DFT results

r2SCAN, for the best-conducting or the mean polarisation gives NaMg₂Au intermetallic in Fm-3m, No. 225 a first plasmon energy Ep (best-conducting or mean polarisation) of 2.28 eV.